Calculated properties

According to r²SCAN+rVV10, Na2CuAuO4 [P2/c] has a unit cell volume of 195.0 Å³, a number of atoms in the cell of 16 and a volume per atom of 12.19 Å³.
At the PBE+D3 level, pyrite-type nickel disulfide (remark: D3 may have made this false) shows a cell volume of 171.7 Å³ and a number of formula units Z of 4.